First-principles data

- K$_{2}$RbCsI$_{4}$ in #10: hybrid DFT (HSE06) calculated energy gap 4.92 eV
- NdP3O9 in C2221: DFT (r2SCAN) E(VB) − E(VB−1) 0.00 eV